Calculated properties

Q: What does r2SCAN meta-GGA give for Ca5Y (P4/mmm)?
A: The electric field gradient (EFG) V_zz at yttrium nuclei is 3.67 ×10²¹ V/m² and the yttrium electric field gradient (EFG) asymmetry parameter is 0.11.

Q: What does r2SCAN meta-GGA give for AlCo2Hf2Ir2Zn (P-4m2)?
A: The electric field gradient (EFG) V_zz at cobalt nuclei is 0.46 ×10²¹ V/m², the cobalt electric field gradient (EFG) asymmetry parameter is 0.94, the modulus of the cobalt nuclear quadrupole coupling e²Qq/h is 4.65 MHz, the highest NQR transition frequency for Co is 0.902 MHz, the electric field gradient (EFG) V_zz at zinc nuclei is -0.20 ×10²¹ V/m² and the zinc electric field gradient (EFG) asymmetry parameter is 0.93.

Task: estimate the r²SCAN+rVV10 result for C2H8CaN8O6 (C2/c).
Answer: electric field gradient (EFG) V_zz at calcium nuclei -1.35 ×10²¹ V/m², calcium electric field gradient (EFG) asymmetry parameter 0.25, modulus of the calcium nuclear quadrupole coupling e²Qq/h 1.33 MHz, highest NQR transition frequency for Ca 0.284 MHz, electric field gradient (EFG) V_zz at carbon nuclei 1.48 ×10²¹ V/m² and carbon electric field gradient (EFG) asymmetry parameter 0.36

Q: What does r2SCAN meta-GGA give for As3MnRh6Si (P-6m2)?
A: The electric field gradient (EFG) V_zz at manganese nuclei is -0.41 ×10²¹ V/m², the manganese electric field gradient (EFG) asymmetry parameter is 0.00, the modulus of the manganese nuclear quadrupole coupling e²Qq/h is 3.25 MHz, the highest NQR transition frequency for Mn is 0.975 MHz, the electric field gradient (EFG) V_zz at silicon nuclei is -0.36 ×10²¹ V/m² and the silicon electric field gradient (EFG) asymmetry parameter is 0.00.

Task: estimate the r²SCAN+rVV10 result for H2SeTl2 (C2/m).
Answer: electric field gradient (EFG) V_zz at thallium nuclei -10.6 ×10²¹ V/m², thallium electric field gradient (EFG) asymmetry parameter 0.04, electric field gradient (EFG) V_zz at hydrogen nuclei 3.22 ×10²¹ V/m², hydrogen electric field gradient (EFG) asymmetry parameter 0.00, modulus of the hydrogen nuclear quadrupole coupling e²Qq/h 0.222 MHz and highest NQR transition frequency for H 0.167 MHz

Q: What does r2SCAN meta-GGA give for InNTiY2 (P4/mmm)?
A: The electric field gradient (EFG) V_zz at indium nuclei is -5.11 ×10²¹ V/m², the indium electric field gradient (EFG) asymmetry parameter is 0.00, the modulus of the indium nuclear quadrupole coupling e²Qq/h is 95.4 MHz, the highest NQR transition frequency for In is 15.9 MHz, the electric field gradient (EFG) V_zz at nitrogen nuclei is -2.37 ×10²¹ V/m² and the nitrogen electric field gradient (EFG) asymmetry parameter is 0.00.

Q: What does r²SCAN+rVV10 give for BiCsGeTe3 (P2_1/m)?
A: The electric field gradient (EFG) V_zz at cesium nuclei is -5.59 ×10²¹ V/m², the cesium electric field gradient (EFG) asymmetry parameter is 0.98, the modulus of the cesium nuclear quadrupole coupling e²Qq/h is 0.464 MHz, the highest NQR transition frequency for Cs is 0.089 MHz, the electric field gradient (EFG) V_zz at bismuth nuclei is -5.81 ×10²¹ V/m² and the bismuth electric field gradient (EFG) asymmetry parameter is 0.85.

Task: estimate the r2SCAN meta-GGA result for Al2CrRh4Sc (P4/mmm).
Answer: electric field gradient (EFG) V_zz at scandium nuclei -0.02 ×10²¹ V/m², electric field gradient (EFG) V_zz at chromium nuclei 0.98 ×10²¹ V/m², chromium electric field gradient (EFG) asymmetry parameter 0.75, modulus of the chromium nuclear quadrupole coupling e²Qq/h 3.55 MHz, highest NQR transition frequency for Cr 1.94 MHz and electric field gradient (EFG) V_zz at rhodium nuclei -1.20 ×10²¹ V/m²

Q: What does r2SCAN meta-GGA give for CsNa2Cl3·2H2O (C2/c)?
A: The electric field gradient (EFG) V_zz at cesium nuclei is -5.92 ×10²¹ V/m², the cesium electric field gradient (EFG) asymmetry parameter is 0.68, the modulus of the cesium nuclear quadrupole coupling e²Qq/h is 0.491 MHz, the highest NQR transition frequency for Cs is 0.100 MHz, the electric field gradient (EFG) V_zz at oxygen nuclei is -14.0 ×10²¹ V/m² and the oxygen electric field gradient (EFG) asymmetry parameter is 0.79.

Task: estimate the r2SCAN meta-GGA result for Bi4F2O5 (P-1).
Answer: electric field gradient (EFG) V_zz at fluorine nuclei -4.69 ×10²¹ V/m² and fluorine electric field gradient (EFG) asymmetry parameter 0.97

Q: What does r2SCAN meta-GGA give for CrPd6Ti (P4/mmm)?
A: The electric field gradient (EFG) V_zz at titanium nuclei is -0.61 ×10²¹ V/m², the titanium electric field gradient (EFG) asymmetry parameter is 0.00, the modulus of the titanium nuclear quadrupole coupling e²Qq/h is 3.67 MHz, the highest NQR transition frequency for Ti is 0.787 MHz, the electric field gradient (EFG) V_zz at chromium nuclei is -1.34 ×10²¹ V/m² and the chromium electric field gradient (EFG) asymmetry parameter is 0.00.

Q: What does r2SCAN meta-GGA give for Ni6SiZn5 (Immm)?
A: The electric field gradient (EFG) V_zz at silicon nuclei is -0.92 ×10²¹ V/m² and the silicon electric field gradient (EFG) asymmetry parameter is 0.51.